Computed values

r²SCAN+rVV10 run on Ca8Mn15GeSb16 (Cm) finished: unit cell volume (80 atoms) = 2086 Å³
r2SCAN run on Ir2La3 (R-3c) finished: unit cell volume (hexagonal axes, Z = 6) = 900.0 Å³, volume per atom = 30.00 Å³